formula	space group	method	result
Ru2TiIn	P4/mmm	r2SCAN	unit cell volume (4 atoms) 61.68 Å³; volume per atom 15.42 Å³
Ce2In	P63/mmc	r2SCAN	volume of the conventional unit cell (6 atoms) 182.2 Å³
LaP2	Fm-3m	PBEsol	unit cell volume (12 atoms) 301.7 Å³; volume per atom 25.14 Å³
Heusler LaAg2In	-	PBEsol	volume of the conventional unit cell 359.2 Å³; number of atoms in the cell 16; volume per atom 22.45 Å³
Cu2Cr2PAs	P4mm	PET-OMat-S (machine-learned potential)	conventional cell volume 78.89 Å³; number of atoms in the cell 6
C8H17B10NO	P21	r2SCAN+rVV10	volume of the conventional unit cell (74 atoms) 666.0 Å³
RbLi2LaCl6	R-3	PBEsol	cell volume (hexagonal axes) 900.1 Å³; number of atoms in the cell 30
RbTlS2	P-6m2	PBEsol+D3(BJ)	unit cell volume (Z = 1) 114.8 Å³